B2 CoGa (at 20 GPa) was studied in PBEsol+DMFT, where its γ equals 2.994 mJ/(mol K²).
In4GeS3 [I4/mmm] was studied in r²SCAN, where its E_above_hull equals 102 meV per atom, its cohesive energy of the solid equals 3.23 eV per atom, its N(EF) equals 0.24 per eV per atom, its bare electronic specific heat coefficient γ equals 4.56 mJ/(mol K²) and its crystallographic density Dx equals 5.89 g/cm3.
Zr5TiIr2 [P-4m2, No. 115] was studied in PBEsol+DMFT, where its γ equals 28.072 mJ/(mol K²).
Mg6NiPt5 [Cmmm, No. 65] was studied in r²SCAN, where its E_above_hull equals 18 meV per atom, its cohesive energy of the solid equals 4.39 eV per atom, its N(EF) equals 0.21 per eV per atom, its bare electronic specific heat coefficient γ equals 6.1 mJ/(mol K²), its crystallographic density Dx equals 10.74 g/cm3 and its heat of formation with spin-orbit effects included equals -0.749 eV per atom.
CrSiSe2F [P4/mmm] was studied in r²SCAN, where its E_above_hull equals 692 meV per atom, its cohesive energy of the solid equals 3.47 eV per atom, its N(EF) equals 0.47 per eV per atom, its bare electronic specific heat coefficient γ equals 5.50 mJ/(mol K²) and its crystallographic density Dx equals 4.85 g/cm3.
V3Te2 [I4/mmm] was studied in r²SCAN+rVV10, where its E_above_hull equals 247 meV per atom, its cohesive energy of the solid equals 4.22 eV per atom, its N(EF) equals 0.42 per eV per atom, its bare electronic specific heat coefficient γ equals 4.95 mJ/(mol K²), its crystallographic density Dx equals 6.83 g/cm3 and its heat of formation with spin-orbit effects included equals -0.254 eV per atom.
Within r²SCAN, MgAl3 [P6_3/mmc, No. 194] is found to have an E_above_hull of 39 meV per atom, a cohesive energy of the solid of 3.09 eV per atom, a N(EF) of 0.39 per eV per atom, a bare electronic specific heat coefficient γ of 3.72 mJ/(mol K²) and a crystallographic density Dx of 2.53 g/cm3.
Sn2VMo2Se10 [P-3m1] (on the lattice of Sn2VMo2S10) was studied in PBEsol+DMFT, where its γ equals 27.78 mJ/(mol K²).
Within PBEsol, BeCdGe2As4 [I-4] is found to have a minimum optical phonon frequency ω_min at the Γ point (imaginary modes negative) of 62.90 cm-1, a mean linear thermal expansivity at 300 K of 5.796 ×10⁻⁶ K⁻¹, an overall Grueneisen parameter (T = 300 K) of 0.692, a CP(T = 300 K) of 181.60 J/(mol K) and a third-law entropy at 298.15 K of 255.12 J/(mol K).
La2CrNi3As4 [P-4m2] was studied in r²SCAN, where its cohesive energy of the solid equals 4.56 eV per atom, its N(EF) equals 0.41 per eV per atom, its bare electronic specific heat coefficient γ equals 9.7 mJ/(mol K²) and its crystallographic density Dx equals 7.54 g/cm3.
Within r²SCAN, LaPtAuIn2 [P4/nmm] is found to have an E_above_hull of 41 meV per atom, a cohesive energy of the solid of 4.36 eV per atom, a N(EF) of 0.55 per eV per atom, a bare electronic specific heat coefficient γ of 6.45 mJ/(mol K²), a crystallographic density Dx of 10.76 g/cm3 and a heat of formation with spin-orbit effects included of -0.794 eV per atom.
Y3As2 [Pnma, No. 62] was studied in r²SCAN+rVV10, where its E_above_hull equals 52 meV per atom, its cohesive energy of the solid equals 5.24 eV per atom, its N(EF) equals 0.44 per eV per atom, its bare electronic specific heat coefficient γ equals 5.20 mJ/(mol K²) and its crystallographic density Dx equals 5.56 g/cm3.
C3H5Cl3MnN2 [C2/c, No. 15] was studied in r²SCAN+rVV10, where its vib. entropy (50 K) equals 34 J/(mol K), its vib. entropy (100 K) equals 91 J/(mol K), its vib. entropy (200 K) equals 179 J/(mol K), its vib. entropy (298 K) equals 242 J/(mol K), its vib. entropy (600 K) equals 389 J/(mol K) and its vib. entropy (1000 K) equals 525 J/(mol K).
Ni2Pt2SnSi [P4mm, No. 99] was studied in r²SCAN, where its E_above_hull equals 118 meV per atom, its cohesive energy of the solid equals 5.19 eV per atom, its N(EF) equals 0.24 per eV per atom, its bare electronic specific heat coefficient γ equals 3.36 mJ/(mol K²), its crystallographic density Dx equals 12.62 g/cm3 and its heat of formation with spin-orbit effects included equals -0.398 eV per atom.
Within PBEsol+DMFT, CrIrTe [Cmcm] (at 2 GPa) is found to have a γ of 3.402 mJ/(mol K²).
TaPd6Cu [P4/mmm] was studied in r²SCAN, where its E_above_hull equals 0.0 meV per atom, its cohesive energy of the solid equals 4.89 eV per atom, its N(EF) equals 0.66 per eV per atom, its bare electronic specific heat coefficient γ equals 12.40 mJ/(mol K²), its crystallographic density Dx equals 12.45 g/cm3 and its heat of formation with spin-orbit effects included equals -0.336 eV per atom.